PBEsol gives CaLaAgCu [F-43m] a volume per atom of 23.8 A^3/atom.
HSE06 predicts that RbGeIO6 [P312] has a calculated E_g^dir of 4.86 eV, a calculated energy gap including spin-orbit interaction of 4.75 eV, a density of 4.47 g/cm3 and an energy relative to the most stable decomposition products of 16 meV/atom.
r2SCAN with HSE06 band edges gives N replacing S in scandium(III) sulfide [Fddd] (site 32h at 0.12 0.37 0.21) a charge-state transition level (+/-) referenced to the VBM of 0.20 eV and a charge-state transition level (+/-) under the CBM of 1.79 eV.
r2SCAN gives silicon carbide [P6_3mc] a mean energy of the longitudinal polar phonons of 121 meV.